{"compound": "monoclinic MoLuO4", "space_group": "C2/c", "system": "evaluated at temperature T = 600 K", "method": "r²SCAN+U", "median MFP of heat-carrying phonons [nm]": 14, "median group speed of heat-conducting phonon modes [km s⁻¹]": 2.9, "median relaxation time of heat-carrying phonons [ps]": 4.3}
{"compound": "tetragonal CuAu3", "space_group": "I4/mmm", "system": "(100) in-plane biaxial strain of -1.2%", "method": "DFT (LDA)", "average DOS within approximately ±0.2 eV of the Fermi level [states/eV per atom]": 0.291, "⟨vF⟩ [10⁵ m/s]": 10.91}
{"compound": "tetragonal ZrGeTe", "space_group": "P4/nmm", "system": "neutral Ge-site vacancy (VGe), Ge-rich growth conditions", "method": "DFT-r2SCAN", "unrelaxed E_form [eV]": 2.00, "ΔM_net [μ_B]": 0.0}
{"compound": "monoclinic Al2NbTi2", "space_group": "P21/m", "method": "DFT-r2SCAN", "site magnetic moment (max.) [μ_B]": 0.71, "μ0M [T]": 0.00, "absolute value of the spin polarization at EF [%]": 0.00, "ferromagnetic stabilization energy relative to the lowest competing magnetic order [meV per magnetic atom]": -20}
{"compound": "tetragonal FeGa3(101) grown on pyrite-type RuTe2(110), coincidence cell 2", "method": "r²SCAN+rVV10", "work of separation [J/m^2]": 2.08, "shortest interatomic distance across the interface [Å]": 2.44, "interface dipole (ID) [eV]": -0.304}
{"compound": "hexagonal SnPd2", "space_group": "P-62m", "system": "Pb-for-Sn substitution (PbSn) (11-fold site), with 16.7% lead", "method": "DFT (LDA)", "average DOS within approximately ±0.4 eV of the Fermi level [states/eV per atom]": 0.307}
{"compound": "SrSO3", "space_group": "P21/m", "method": "DFT-r2SCAN", "density [g cm⁻³]": 3.939, "mean nearest-neighbour distance [Å]": 1.751, "length of lattice vector a [Å]": 4.432, "length of lattice vector b [Å]": 5.274, "lattice parameter c [Å]": 6.290, "interaxial angle β in the conventional cell [degrees]": 105.9, "lab value": "SrSO3 (orthorhombic): density 3.9 g/cm³"}
{"compound": "a-HfSiO4 covered by crystalline W3Mg", "method": "DFT-r2SCAN", "remark": "a learned potential made the glass; this method failed its lab check", "effective work function (EWF) [eV]": 3.986}